First-principles data

Crystal, Symmetry, Method, Remark, Result
hexagonal HgS (mercury(II) sulfide), P63/m, r2SCAN with spin–orbit coupling, "The undoped crystal's own electrons and holes change the coefficient by 10 μV/K or more up to 10¹⁸ per cm³ at 300 K, up to 10¹⁹ at 600 K and up to 10²⁰ at 900 K, and the second set's often at heavier doping and lower temperature too. Those values, of which some even have their sign reversed, hang on the gap, and on giving electrons and holes the same relaxation time. r2SCAN usually makes a gap too narrow. HSE06 gives these bands a gap of 0.67 eV", intrinsic Seebeck coefficient at 300 K -49 μV/K; intrinsic Seebeck coefficient at 600 K -43 μV/K; intrinsic Seebeck coefficient at 900 K -48 μV/K
orthorhombic LaPS, Pnma, HSE06 with spin–orbit coupling, -, intrinsic a-axis thermopower at 600 K -364 μV/K; intrinsic a-axis thermopower at 900 K -266 μV/K; Seebeck coefficient S_b of the undoped material at 600 K -519 μV/K; Seebeck coefficient S_b of the undoped material at 900 K -349 μV/K; thermoelectric power of the undoped crystal parallel to the c axis at 600 K -621 μV/K; thermoelectric power of the undoped crystal parallel to the c axis at 900 K -434 μV/K
orthorhombic Cs2ZrSe3, Cmcm, r2SCAN with spin–orbit coupling, -, intrinsic Seebeck coefficient at 900 K 31 μV/K
orthorhombic HfPtGe, Pnma, HSE06 with spin–orbit coupling, -, thermoelectric power of the undoped crystal parallel to the c axis at 300 K -11 μV/K; thermoelectric power of the undoped crystal parallel to the c axis at 600 K -21 μV/K; thermoelectric power of the undoped crystal parallel to the c axis at 900 K -36 μV/K
Ga7Te10, R32, r2SCAN with spin–orbit coupling, "The undoped crystal's own electrons and holes change the coefficient by 10 μV/K or more up to 10¹⁹ per cm³ at 900 K, and the second set's often at heavier doping and lower temperature too. Those values hang on the gap, and on giving electrons and holes the same relaxation time. r2SCAN usually makes a gap too narrow. In the DFT code and without spin-orbit coupling, HSE06 gives these bands a gap of 1.58 eV", intrinsic a-axis thermopower at 600 K -331 μV/K; intrinsic a-axis thermopower at 900 K -246 μV/K; thermoelectric power of the undoped crystal parallel to the c axis at 600 K -296 μV/K; thermoelectric power of the undoped crystal parallel to the c axis at 900 K -239 μV/K
Cd3O2S, Cc, r2SCAN with spin–orbit coupling, "The undoped crystal's own electrons and holes change the coefficient by 10 μV/K or more up to 10¹⁹ per cm³ at 600 K and up to 10²⁰ at 900 K, and the second set's often at heavier doping and lower temperature too. Those values, of which some even have their sign reversed, hang on the gap, and on giving electrons and holes the same relaxation time. r2SCAN usually makes a gap too narrow. HSE06 gives these bands a gap of 1.14 eV", "intrinsic Seebeck coefficient along the direction of highest electrical conductivity at 300 K -435 μV/K; intrinsic Seebeck coefficient along the direction of highest electrical conductivity at 600 K -248 μV/K; intrinsic Seebeck coefficient along the direction of highest electrical conductivity at 900 K -174 μV/K; S (undoped, second-best conducting axis, 300 K) -649 μV/K; S (undoped, second-best conducting axis, 600 K) -312 μV/K; S (undoped, second-best conducting axis, 900 K) -209 μV/K"
Al2CO, R-3m, HSE06 with spin–orbit coupling, -, intrinsic a-axis thermopower at 900 K -184 μV/K; thermoelectric power of the undoped crystal parallel to the c axis at 900 K -1062 μV/K
orthorhombic TaNiTe5, Cmcm, HSE06 with spin–orbit coupling, -, intrinsic a-axis thermopower at 300 K 2 μV/K; intrinsic a-axis thermopower at 600 K 3 μV/K; intrinsic a-axis thermopower at 900 K 5 μV/K; Seebeck coefficient S_b of the undoped material at 300 K 14 μV/K; Seebeck coefficient S_b of the undoped material at 600 K 22 μV/K; Seebeck coefficient S_b of the undoped material at 900 K 28 μV/K
orthorhombic ZnSiAsP, I212121, HSE06 with spin–orbit coupling, -, intrinsic a-axis thermopower at 900 K 141 μV/K; Seebeck coefficient S_b of the undoped material at 900 K -123 μV/K; thermoelectric power of the undoped crystal parallel to the c axis at 900 K -210 μV/K
Ba6TeSe2S3, C2/m, r2SCAN with spin–orbit coupling, -, "intrinsic Seebeck coefficient along the direction of highest electrical conductivity at 900 K -239 μV/K; S (undoped, second-best conducting axis, 900 K) -642 μV/K; Seebeck coefficient S of the undoped material at 900 K along the principal axis of lowest conductivity -1089 μV/K"
orthorhombic ordered Ba1.5Ca0.5Ge, Ibam, r2SCAN with spin–orbit coupling, "The undoped crystal's own electrons and holes change the coefficient by 10 μV/K or more up to 10¹⁸ per cm³ at 300 K, up to 10¹⁹ at 600 K and up to 10²⁰ at 900 K, and the second set's often at heavier doping and lower temperature too. Those values, of which some even have their sign reversed, hang on the gap, and on giving electrons and holes the same relaxation time. r2SCAN usually makes a gap too narrow. HSE06 gives these bands a gap of 0.33 eV", intrinsic a-axis thermopower at 300 K -157 μV/K; intrinsic a-axis thermopower at 600 K -58 μV/K; intrinsic a-axis thermopower at 900 K -28 μV/K; Seebeck coefficient S_b of the undoped material at 600 K 48 μV/K
tetragonal AgCuCdGeSe4, I-4, HSE06 with spin–orbit coupling, -, intrinsic a-axis thermopower at 600 K -466 μV/K; intrinsic a-axis thermopower at 900 K -298 μV/K; thermoelectric power of the undoped crystal parallel to the c axis at 600 K -484 μV/K; thermoelectric power of the undoped crystal parallel to the c axis at 900 K -314 μV/K